Task: estimate the r2SCAN+rVV10 result for Y6Sb3AsSe2 (C2/m, monoclinic).
Answer: volume-normalized absorption cross section of a small nanosphere in water (400–700 nm) 11 μm²/μm³ and volume-normalized absorption cross section of a small nanosphere in water (700–1350 nm) 13 μm²/μm³

Q: What does r2SCAN give for the lanthanum magnesium tin germanide LaMg2SnGe (I4mm, tetragonal)?
A: The volume-normalized absorption cross section of a small nanosphere in water (400–700 nm) is 15 μm²/μm³ and the volume-normalized absorption cross section of a small nanosphere in water (700–1350 nm) is 5.3 μm²/μm³.

Task: estimate the r2SCAN result for the Mg-Zn-Ga compound MgZnGa6 (P4/mmm, tetragonal).
Answer: volume-normalized absorption cross section of a small nanosphere in water (400–700 nm) 2.6 μm²/μm³ and volume-normalized absorption cross section of a small nanosphere in water (700–1350 nm) 0.68 μm²/μm³

Q: What does r2SCAN give for the Ti-Cu-Zn compound TiCuZn (P-6m2, hexagonal)?
A: The volume-normalized absorption cross section of a small nanosphere in water (400–700 nm) is 15 μm²/μm³ and the volume-normalized absorption cross section of a small nanosphere in water (700–1350 nm) is 3.4 μm²/μm³.

Q: What does r2SCAN give for the Sc-Mg-Al compound Sc2MgAl (P4/mmm, tetragonal)?
A: The volume-normalized absorption cross section of a small nanosphere in water (400–700 nm) is 19 μm²/μm³ and the volume-normalized absorption cross section of a small nanosphere in water (700–1350 nm) is 4.1 μm²/μm³.

Task: estimate the r2SCAN result for the La-Mg-Cu compound LaMg11Cu (C2/m, monoclinic).
Answer: volume-normalized absorption cross section of a small nanosphere in water (400–700 nm) 13 μm²/μm³ and volume-normalized absorption cross section of a small nanosphere in water (700–1350 nm) 2.8 μm²/μm³

Q: What does r2SCAN+rVV10 give for La4P2Te (R-3m, rhombohedral)?
A: The volume-normalized absorption cross section of a small nanosphere in water (400–700 nm) is 11 μm²/μm³ and the volume-normalized absorption cross section of a small nanosphere in water (700–1350 nm) is 11 μm²/μm³.

Task: estimate the r2SCAN result for the W-Mo-Cr compound W4Mo4Cr (Fmmm, orthorhombic).
Answer: volume-normalized absorption cross section of a small nanosphere in water (400–700 nm) 9.9 μm²/μm³ and volume-normalized absorption cross section of a small nanosphere in water (700–1350 nm) 4.6 μm²/μm³

Task: estimate the r2SCAN result for Y2Sc2Ge2O (I4/mmm, tetragonal).
Answer: volume-normalized absorption cross section of a small nanosphere in water (400–700 nm) 16 μm²/μm³ and volume-normalized absorption cross section of a small nanosphere in water (700–1350 nm) 6.7 μm²/μm³

Task: estimate the r2SCAN result for the titanium palladium nitride Ti3PdN (I4/mcm, tetragonal).
Answer: volume-normalized absorption cross section of a small nanosphere in water (400–700 nm) 14 μm²/μm³ and volume-normalized absorption cross section of a small nanosphere in water (700–1350 nm) 4.6 μm²/μm³

Q: What does r2SCAN give for copper germanium selenide (P31m, trigonal)?
A: The volume-normalized absorption cross section of a small nanosphere in water (400–700 nm) is 14 μm²/μm³ and the volume-normalized absorption cross section of a small nanosphere in water (700–1350 nm) is 7.5 μm²/μm³.

Task: estimate the r2SCAN result for the Mn-Co-Ni-Ga compound MnCo2NiGa4 (R-3m, rhombohedral).
Answer: volume-normalized absorption cross section of a small nanosphere in water (400–700 nm) 18 μm²/μm³ and volume-normalized absorption cross section of a small nanosphere in water (700–1350 nm) 7.8 μm²/μm³

Q: What does r2SCAN give for the scandium rhodium germanide ScRh2Ge (P4/mmm, tetragonal)?
A: The volume-normalized absorption cross section of a small nanosphere in water (400–700 nm) is 12 μm²/μm³ and the volume-normalized absorption cross section of a small nanosphere in water (700–1350 nm) is 5.6 μm²/μm³.

Task: estimate the r2SCAN+rVV10 result for silver selenogallate (Pmn21, orthorhombic).
Answer: volume-normalized absorption cross section of a small nanosphere in water (400–700 nm) 8.2 μm²/μm³ and volume-normalized absorption cross section of a small nanosphere in water (700–1350 nm) 2.5 μm²/μm³

Task: estimate the r2SCAN result for CaYAuSi3 (Fmmm).
Answer: volume-normalized absorption cross section of a small nanosphere in water (400–700 nm) 13 μm²/μm³ and volume-normalized absorption cross section of a small nanosphere in water (700–1350 nm) 6.2 μm²/μm³

Task: estimate the r2SCAN result for the Sc-Ru-In-Ga compound Sc4RuInGa2 (R-3m, rhombohedral).
Answer: volume-normalized absorption cross section of a small nanosphere in water (400–700 nm) 12 μm²/μm³ and volume-normalized absorption cross section of a small nanosphere in water (700–1350 nm) 5.2 μm²/μm³

Q: What does r2SCAN give for the yttrium zinc nitride Y3ZnN (Pm-3m, cubic)?
A: The volume-normalized absorption cross section of a small nanosphere in water (400–700 nm) is 15 μm²/μm³ and the volume-normalized absorption cross section of a small nanosphere in water (700–1350 nm) is 5.7 μm²/μm³.

Q: What does r2SCAN+rVV10 give for the hafnium niobium telluride HfNbTe4 (P-3m1, trigonal)?
A: The volume-normalized absorption cross section of a small nanosphere in water (400–700 nm) is 18 μm²/μm³ and the volume-normalized absorption cross section of a small nanosphere in water (700–1350 nm) is 5.3 μm²/μm³.

Task: estimate the r2SCAN result for YCuBN (P4/nmm, tetragonal).
Answer: volume-normalized absorption cross section of a small nanosphere in water (400–700 nm) 36 μm²/μm³ and volume-normalized absorption cross section of a small nanosphere in water (700–1350 nm) 7.7 μm²/μm³

Task: estimate the r2SCAN result for the Mn-Fe-Rh compound MnFe3Rh4 (P4/mmm, tetragonal).
Answer: volume-normalized absorption cross section of a small nanosphere in water (400–700 nm) 9.7 μm²/μm³ and volume-normalized absorption cross section of a small nanosphere in water (700–1350 nm) 3.9 μm²/μm³

Task: estimate the r2SCAN result for the Mg-Pt-Ag-Au compound Mg4Pt2AgAu (R-3m, rhombohedral).
Answer: volume-normalized absorption cross section of a small nanosphere in water (400–700 nm) 19 μm²/μm³ and volume-normalized absorption cross section of a small nanosphere in water (700–1350 nm) 2.4 μm²/μm³

Q: What does r2SCAN give for the Ti-Ni-Ga compound TiNi4Ga3 (P4/mmm, tetragonal)?
A: The volume-normalized absorption cross section of a small nanosphere in water (400–700 nm) is 13 μm²/μm³ and the volume-normalized absorption cross section of a small nanosphere in water (700–1350 nm) is 7.1 μm²/μm³.

Task: estimate the r2SCAN result for the barium bismuth copper sulfide Ba2BiCu2S5 (C2/m, monoclinic).
Answer: volume-normalized absorption cross section of a small nanosphere in water (400–700 nm) 1.6 μm²/μm³ and volume-normalized absorption cross section of a small nanosphere in water (700–1350 nm) 4.5 μm²/μm³

Q: What does r2SCAN+rVV10 give for the sodium silver platinum bromide NaAg2PtBr8 (P2/m, monoclinic)?
A: The volume-normalized absorption cross section of a small nanosphere in water (400–700 nm) is 11 μm²/μm³ and the volume-normalized absorption cross section of a small nanosphere in water (700–1350 nm) is 4.4 μm²/μm³.